First-principles data

When arsenic dioxide (P4_2/mnm) is calculated with MACE-MPA-0 (machine-learned potential), the unit cell volume is 67.63 Å³ and the number of formula units Z is 2. We ran r2SCAN on the Mg-Hf-Zn compound Mg2HfZn3 (P4/mmm) and found that its unit cell volume (Z = 1) is 103.8 Å³. We ran PBE on scandium indium aluminum oxide (ScInAl2O6) (Imm2) and found that its volume of the conventional unit cell (20 atoms) is 201.5 Å³ and its volume per atom is 10.08 Å³. When the Nb-Cu-Al-Ga compound Nb4Cu8AlGa3 (I4/mmm) is calculated with PET-OMAD-S (machine-learned potential), the cell volume (32 atoms) is 437.7 Å³. We ran PBEsol on scandium ruthenium phosphide (Sc6RuP2) (P-62m) and found that its unit cell volume is 167.2 Å³ and its number of formula units Z is 1. When magnesium platinum silicide (Mg4Pt7Si6) (Im-3m) is calculated with r2SCAN, the cell volume (34 atoms) is 520.9 Å³ and the volume per atom is 15.32 Å³. We ran r2SCAN on Rh2O3(II)-type indium sesquioxide and found that its volume of the conventional unit cell is 248.3 Å³, its number of formula units Z is 4 and its volume per atom is 12.41 Å³. We ran r2SCAN on ZnCdIn2Ga2Se4Te4 (C2) and found that its cell volume V is 852.4 Å³ and its number of atoms in the cell is 28. When CsKPt3Se4 (Fmm2) is calculated with HSE06, the cell volume is 1084 Å³ and the number of formula units Z is 4. When the Ca-Mg-Au-Zn compound CaMgAu2Zn (F222) is calculated with r²SCAN+D3(BJ)-ATM+SOC, the unit-cell volume is 407.8 Å³ and the number of formula units Z is 4. When Li2Ni4GeSi (P4/mmm) is calculated with r2SCAN, the unit cell volume is 85.60 Å³ and the number of formula units Z is 1. When Sn2C8(P2O7) (P-3) is calculated with r²SCAN+rVV10, the cell volume V (Z = 1) is 290.9 Å³. When tantalum(V) oxide (Cmmm) is calculated with r2SCAN, the unit cell volume is 193.0 Å³, the number of formula units Z is 2 and the volume per atom is 13.79 Å³. When the Y-Fe-Al compound Y3Fe7Al2 (R-3m) is calculated with r2SCAN, the unit cell volume (hexagonal axes) is 585.0 Å³, the number of formula units Z is 3 and the volume per atom is 16.25 Å³. We ran r2SCAN on calcium lanthanum palladium boride (CaLaPd8B2) (P6/mmm) and found that its unit cell volume is 196.9 Å³ and its number of atoms in the cell is 12. We ran r2SCAN on niobium platinum silicide (NbPtSi) (Pnma) and found that its conventional cell volume is 182.3 Å³, its number of formula units Z is 4 and its volume per atom is 15.19 Å³. We ran rev-vdW-DF2 on CrSeSO8 (Cm) and found that its unit cell volume is 293.4 Å³ and its number of atoms in the cell is 22. We ran PBEsol on Hf3Ti2N5 (I4/mmm) and found that its volume of the conventional unit cell (20 atoms) is 213.8 Å³. We ran r²SCAN+rVV10 on CsSr2Bi (R-3m) and found that its volume of the unit cell (hexagonal axes, 12 atoms) is 770.8 Å³. When zirconium oxide (Zr4O) (Pm-3m) is calculated with r2SCAN, the unit cell volume (Z = 1) is 94.10 Å³. When Y4As2SbBi (P2/m) is calculated with r2SCAN, the unit cell volume is 220.5 Å³ and the number of formula units Z is 1. When 1T-platinum diselenide is calculated with r²SCAN+rVV10, the cell volume (Z = 1) is 63.78 Å³. When copper (Fm-3m) is calculated with PBEsol, the volume of the unit cell is 44.92 Å³ and the number of atoms in the cell is 4. When fluorite-type nickel disilicide is calculated with rSCAN, the volume of the conventional unit cell (Z = 4) is 155.9 Å³. When the Ba-Cu-Sn compound BaCuSn (P6_3/mmc) is calculated with MACE-MPA-0 (machine-learned potential), the unit cell volume (Z = 2) is 182.8 Å³ and the volume per atom is 30.47 Å³. When magnesium rhodium nickel carbide (MgRh2NiC) (P4/mmm) is calculated with r2SCAN, the unit cell volume is 61.56 Å³ and the number of atoms in the cell is 5. When copper titanium bromide (CuTiBr6) (P-42_1m) is calculated with r²SCAN+rVV10, the volume of the unit cell is 489.4 Å³, the number of atoms in the cell is 16 and the volume per atom is 30.59 Å³. We ran SevenNet-l3i5 (machine-learned potential) on rubidium strontium oxide (Rb2SrO2) (P-3m1) and found that its volume of the conventional unit cell (Z = 1) is 134.7 Å³ and its volume per atom is 26.93 Å³. We ran PET-OMat-S (machine-learned potential) on the Ti-Mn-Ir-Pd compound TiMnIrPd (P4_2/mmc) and found that its unit-cell volume is 115.7 Å³ and its number of atoms in the cell is 8. We ran r²SCAN+U on lithium manganese chloride (LiMn2Cl6) (P1) and found that its cell volume V (9 atoms) is 198.5 Å³. When Pt2Zr2MoWS12 (C2) is calculated with rev-vdW-DF2, the cell volume is 726.6 Å³, the number of formula units Z is 2 and the volume per atom is 20.18 Å³. When B19 WIr (Pmma) is calculated with PBE, the cell volume V is 60.59 Å³ and the number of atoms in the cell is 4.